AgGeI3 (P3m1); r2SCAN+rVV10; cell volume: 175.9 Å³; number of formula units Z: 1